Nb4Ag2O11 (Cc, #9) was studied in r2SCAN meta-GGA, where its silver phonon band centre equals 64 cm⁻¹, its niobium phonon band centre equals 239 cm⁻¹ and its oxygen phonon band centre equals 422 cm⁻¹.